DFT results

formula	space group	functional	result
BaHN	Pnma, No. 62	GGA-PBEsol	V/N 17.1 Å³/atom
BaMg2Sn	Pnma, No. 62	r²SCAN	net spin moment 0.00 μ_B/atom
Li2La2Sb2S	I4/mmm, No. 139	r²SCAN+rVV10	calculated min. direct gap 0.09 eV; calculated Eg^SOC 0.00 eV
La2Cu3Zn6	P-62m, No. 189	r²SCAN	electron occupation of the 3d subshell per zinc atom 10; occupied Zn 3d band centre relative to EF -7.40 eV